At the r2SCAN meta-GGA level, RbAg3S2 [C2/m] shows a unit cell volume of 557.3 Å³ and a number of formula units Z of 4.
At the r2SCAN meta-GGA level, Be2Mg2STe3 [P-4m2] shows a unit cell volume of 202.4 Å³, a number of atoms in the cell of 8 and a volume per atom of 25.30 Å³.